DFT results

1. Mg2SnS4 in P4122, no. 91: r2SCAN shifted to the HSE06 gap static refractive index n(0) 2.33, optical permittivity ε_opt 5.45, refractive index at a wavelength of 589 nm 2.47, optical birefringence (λ → ∞) 0.001, 589 nm birefringence 0.000, direct absorption edge (α = 1 μm⁻¹) 2.95 eV
2. AgCu8Se6 in R-3, no. 148, neutral vacancy on the Cu sublattice (V(Cu)) (7-fold site), periodic cell with 30 atoms: DFT (r2SCAN) mean radial shift ⟨Δr⟩ of the defect's first neighbours (negative if inward) -0.229 angstrom, maximum displacement of a host atom from its unrelaxed position 0.537 angstrom
3. Rh2B in Pnnm: DFT (PBEsol) near-Fermi-level density of states (DOS, window half-width ≈ 0.2 eV) 0.867 states/eV per atom, arithmetic mean of the Voigt and Reuss shear moduli 69.11 GPa, VRH-averaged elastic modulus E 190.7 GPa, Poisson's ratio νH in the Hill approximation 0.379, longitudinal wave velocity of the polycrystalline aggregate 5.901 km s⁻¹, shear sound speed (polycrystalline) 2.602 km s⁻¹
4. Ti13S24 in P-1, no. 2: DFT (r2SCAN) elastic stiffness constant C44 45.4 GPa, elastic stiffness constant C55 41.9 GPa, elastic stiffness constant C66 43.1 GPa, elastic stiffness constant C14 -5.2 GPa, elastic stiffness constant C15 15.2 GPa, elastic stiffness constant C16 -22.0 GPa
5. Hf2Pd2InBi in I-42d, no. 122: DFT (r2SCAN) B0 123 GPa
6. LaPuO5 in C2/c, no. 15: r2SCAN+U La-site Vzz 5.85 ×10²¹ V/m², asymmetry parameter η of the La EFG tensor 0.30, magnitude of e²qQ/h at the La site 29.1 MHz, highest NQR transition frequency for La 6.19 MHz
7. InAl2As3 in Pmn21: DFT (r2SCAN) CBM effective mass 0.15 m_e
8. Ga4AlSb5 in R3m, O on Sb's site, site 3a at 0 0 0.85: r2SCAN+rVV10 with HSE06 band edges zero-phonon line (ZPL) for electron capture at q = +1 0.59 eV, reorganization energy for electron capture by the q = +1 defect 0.16 eV, average phonon energy ⟨ħω⟩ for electron trapping at a defect of charge +1 13 meV, Huang–Rhys factor S (lower bound, electron capture, q = +1) 12.3, classical energy barrier to non-radiative electron capture by the defect in charge state +1 0.28 eV, peak emission energy Eem for electron capture at charge +1 (if radiative) 0.43 eV
9. Ba2ZnCl6 in P21/c, no. 14: r2SCAN+rVV10 shifted to the HSE06 gap direct absorption edge (α = 1 μm⁻¹) 6.29 eV, computed optical absorption onset relative to Eg 0.22 eV, direct absorption edge (α = 10 μm⁻¹) 6.66 eV, α_dir(589 nm) 0.00 per μm, ideal solar conversion efficiency of a 0.5 micron thick PV cell without phonon-assisted absorption 0.0 %
10. CdIn2SnAs4 in I-42m, no. 121, 300 K: r2SCAN+rVV10 lattice thermal conductivity along the a axis within a single 100 nm grain 4.3 W/m·K, b-axis lattice thermal conductivity of a single 100 nm grain 4.3 W/m·K, κL ∥ c (within one 100 nm grain) 4.1 W/m·K
11. AcAgS2 in P21/c, no. 14: DFT (r2SCAN) Ag-site Vzz -10.8 ×10²¹ V/m², asymmetry parameter η of the Ag EFG tensor 0.93, Ac-site Vzz -10.0 ×10²¹ V/m², asymmetry parameter η of the Ac EFG tensor 0.90
12. Rb3Li2UCl9 in P-3m1, no. 164: r2SCAN+U valence band effective density of states Nv at 300 K 3e+20 cm^-3, energy offset ΔE to the next same-spin valence band 0.05 eV, depth of the opposite-spin valence-band top below the VBM 0.58 eV
13. TaPt2 on 4H-SiC(0001): DFT (r2SCAN) interface energy per unit area 1.48 J m⁻²
14. BaPb3 in R-3m, no. 166: DFT (r2SCAN) imaginary part of the interband dielectric function at 3 eV 10, imaginary part of the interband dielectric function at 5 eV 4.7
15. Zr3GeN in Cmcm: DFT (r2SCAN) net magnetization 0.00 μB per atom
16. TaPd8 in I4/mmm, no. 139: EAM (force field) (remark: without LO-TO splitting) highest-frequency Γ mode without LO–TO splitting 182 cm⁻¹
17. Ba4CaZn in P4/mmm, no. 123: DFT (r2SCAN) modulus of elasticity in shear 7.3 GPa, Young's modulus E 18.4 GPa, Poisson coefficient 0.26, density 3.56 g/cm3, K 12.5 GPa, universal anisotropy index A^U 0.98
18. ζ-Nb2O5, hole-type charge carriers: r2SCAN with spin–orbit coupling max. power factor/τ (T = 300 K) 9.2 ×10¹⁰ W/(m K² s), max. power factor/τ (T = 600 K) 19 ×10¹⁰ W/(m K² s), max. power factor/τ (T = 900 K) 27 ×10¹⁰ W/(m K² s)
19. TiVGe in P4/nmm: DFT (PBEsol) volume 14.6 A^3/atom
20. NaGeSbTe3 in P3m1: DD-r2SCANH with spin-orbit coupling Eg^dir − Eg (DD-r2SCANH) 0.23 eV
21. SrAg2InAl in Imm2, no. 44: DFT (r2SCAN) modulus of elasticity in shear 18.0 GPa, Young's modulus E 48.7 GPa, Poisson coefficient 0.36, density 6.18 g/cm3, K 55.7 GPa, universal anisotropy index A^U 0.92
22. Y3Au2In in P4/mmm, no. 123: PET-OMat-S (machine-learned potential) formation energy from the elements -0.76 eV atom⁻¹
23. SrSc2S4 in Pnma: r2SCAN with spin–orbit coupling Seebeck coefficient at zero doping and 900 K with 1/τ(E) ∝ DOS(E) -499 μV/K
24. amorphous HfTiTaOx (Hf:Ti:Ta = 42:31:27): r2SCAN+rVV10 (remark: a learned potential made the glass) density 7.49 g/cm3
25. LiTi4S8 in C2/m, no. 12: DFT (r2SCAN) volume 19.3 A^3/atom
26. La2FeNiO6 in R-3, no. 148: MS-B86bl (remark: doubtful: it includes the strain energy of another functional's geometry) formation energy from the elements -2.27 eV atom⁻¹
27. Fe(C4H4N8)(SCN)2·2H2O in P-1: r2SCAN and r2SCAN+rVV10 optical permittivity ε_opt 5.10, ε_ionic 1.02, refraction index 2.26, birefringence Δn 0.794, sub-bandgap reflectance 0.149, optical polarizability 43.7 Å³ per formula unit
28. Ba2Pt3NbO12 in C2: hybrid DFT (HSE06) maximum absolute local magnetic moment on O (atomic-sphere integration) 0.46 μB, maximum absolute local magnetic moment on Pt (atomic-sphere integration) 0.30 μB
29. ScPaMoO6 in P-31c, no. 163: DFT (r2SCAN) volume magnetization μ0M 0.20 T, P(EF) 100 %
30. Li3AgCl4 in Pmn21, no. 31: DFT (r2SCAN) nearest-neighbour Li–Cl distance 2.36 angstrom, nearest-neighbour Ag–Cl distance 2.59 angstrom
31. CaRuIn4 in Cmcm, no. 63: DFT (r2SCAN) imaginary part of the interband dielectric function at 3 eV 12, imaginary part of the interband dielectric function at 5 eV 6.0
32. K5NaCe2(SO4)6 in C2/m, no. 12: r2SCAN+U distance to the convex hull 0.0 meV/atom, density 3.28 g/cm3